Compound; Symmetry; Case; Functional; Remark; Result
Sb3ScTe6; R-3m; vacant scandium site (Va_Sc); hybrid DFT (HSE06); further charges may be stable; "transition level ε(3−/1+) measured from the VBM 0.32 eV; transition level ε(3−/1+) measured down from the CBM 0.70 eV"
ScSe3Si; R-3; nitrogen substitutional on selenium (N_Se); r²SCAN+rVV10 with HSE06 band edges; further charges may be stable; "transition level ε(1−/1+) measured from the VBM 0.85 eV; transition level ε(1−/1+) measured down from the CBM 1.18 eV"
α-magnesium silver antimonide; -; tin substitutional on antimony (Sn_Sb); r²SCAN with HSE06 band edges; -; "transition level ε(1−/0) measured from the VBM 0.00 eV; transition level ε(1−/0) measured down from the CBM 0.29 eV"
monoclinic HfO2; P21/c; Ba on Hf's site next to a vacancy of O; hybrid DFT (HSE06); at or just beyond a band edge in HSE06; "transition level ε(4−/3−) measured from the VBM 5.89 eV; transition level ε(4−/3−) measured down from the CBM -0.20 eV"
strontium orthogermanate; Fddd; vacant strontium site (Va_Sr); hybrid DFT (HSE06); -; "transition level ε(1−/0) measured from the VBM 1.28 eV; transition level ε(1−/0) measured down from the CBM 3.96 eV; transition level ε(2−/1−) measured from the VBM 1.60 eV; transition level ε(2−/1−) measured down from the CBM 3.63 eV"
BeCd3S4; P-43m; sulfur interstitial (S_i); hybrid DFT (HSE06); -; "transition level ε(1+/2+) measured from the VBM 0.47 eV; transition level ε(1+/2+) measured down from the CBM 2.29 eV; transition level ε(0/1+) measured from the VBM 0.61 eV; transition level ε(0/1+) measured down from the CBM 2.15 eV; transition level ε(2−/0) measured from the VBM 2.17 eV; transition level ε(2−/0) measured down from the CBM 0.59 eV"
beta-gallium sesquioxide; C2/m; vacancy-vacancy pair (Va_O–Va_Ga); hybrid DFT (HSE06); "a lower state of v_Ga–v_O(+2) may be missing; v_Ga–v_O can rearrange into a lower defect"; "transition level ε(0/2+) measured from the VBM 1.17 eV; transition level ε(0/2+) measured down from the CBM 3.01 eV"
AsP3Si2Zn2; C2; oxygen substitutional on arsenic (O_As); r²SCAN with HSE06 band edges; -; "transition level ε(1−/1+) measured from the VBM 1.47 eV; transition level ε(1−/1+) measured down from the CBM 0.43 eV"